formula; space group; functional; result
tetragonal Ga4NiLa2Ge2; I4/mmm; vdW-DF2; volume of the conventional unit cell (18 atoms) 424.1 Å³
tetragonal CoRu2W; P4/mmm; PBEsol; "volume of the conventional unit cell (4 atoms) 52.20 Å³; volume per atom 13.05 Å³"
Mo4InB2P; P-6m2; MACE-MPA-0 (machine-learned potential); volume of the conventional unit cell (8 atoms) 111.0 Å³
3R-MoSSe; R3m; r2SCAN+D3(BJ); volume of the conventional unit cell (hexagonal axes, 9 atoms) 171.3 Å³
cubic TlCe3; Pm-3m; PBE; volume of the conventional unit cell (4 atoms) 114.5 Å³
Pt8Ag; P-31m; r2SCAN; "volume of the conventional unit cell 139.0 Å³; number of atoms in the cell 9"
monoclinic NbZrSe4; P2/m; vdW-DF; "volume of the conventional unit cell (Z = 1) 156.5 Å³; volume per atom 26.09 Å³"
tetragonal Cd2Rh; P4/mmm; r2SCAN; "volume of the conventional unit cell 62.10 Å³; number of formula units Z 1"
monoclinic K2HOBr; P2_1/m; PBEsol; volume of the conventional unit cell (Z = 2) 223.8 Å³
hexagonal MnYC2; P6_3/mmc; PET-OMat-S (machine-learned potential); "volume of the conventional unit cell 93.66 Å³; number of formula units Z 2"
rhombohedral NiFe2MgSc4; R3m; r2SCAN; "volume of the conventional unit cell (hexagonal axes) 1329 Å³; number of formula units Z 9"
tetragonal In3P2As; I-4m2; PET-OMat-S (machine-learned potential); "volume of the conventional unit cell 329.8 Å³; number of atoms in the cell 12; volume per atom 27.48 Å³"